We ran GGA-PBEsol on L12 Pd3Fe and found that its unit cell volume (4 atoms) is 56.07 Å³.